LDA gives h-boron nitride a conventional cell volume (4 atoms) of 34.19 Å³.